DFT results

PdSe (space group P42/mbc), As on Se's site, site 16i at 0.11 0.82 0.22, in the growth that favours it most by r2SCAN with HSE06 band edges → energy of defect formation with the Fermi level at the gap centre 0.81 eV